First-principles data

Conduction-band electrons in orthorhombic Sr2OI2 in Ibam was studied in r2SCAN with spin–orbit coupling, where its thermopower S with 1e+18 carriers/cm³ at 300 K equals -410 μV/K, its thermopower S with 1e+19 carriers/cm³ at 300 K equals -219 μV/K and its thermopower S with 1e+20 carriers/cm³ at 300 K equals -71 μV/K.
tetragonal MgKSb in P4/nmm was studied in DFT-HSE06, where its calculated minimum direct band gap equals 1.87 eV and its calculated band gap with SOC equals 1.66 eV.
Within CCSD(T) embedded in RPA+, Pt interstitial migration in ordered zinc-blende GaInAs2 (neutral) (remark: The program warned of gap_may_close; The region's orbitals weren't clearly set apart from the rest in both structures, so the two regions may not be alike) is found to have an Em (3D) of 0.69 eV.
Within PBE0, a Ge–Al defect pair (Ge_Y–Al_Y) in cubic yttrium sesquioxide (remark: some electrons of Al_Y–Ge_Y(-3) may be the host's own; some electrons of Al_Y–Ge_Y(-5) may be the host's own; Al_Y–Ge_Y(-5) may not be converged) is found to have a (3−/5−) thermodynamic transition level above the valence band edge of 5.90 eV.
Within DFT-r2SCAN, tetragonal SnMgSc2N in P4/mmm is found to have a D(EF) with spin-orbit interaction of 0.41 per eV per atom.
trigonal Co2SrF6 in P-31m was studied in r2SCAN+U (remark: the magnetic order is undecided), where its net magnetization equals 0.7 μ_B/atom.
monoclinic SiBrCl in Cc was studied in r2SCAN+rVV10, where its formation enthalpy equals -0.9 eV/atom.
Within HISS, a two-dimensional structure of trigonal TeAsCl in P3m1 (N = 2 layers) (remark: doubtful) is found to have a conduction band minimum below the vacuum level of 3.3 eV.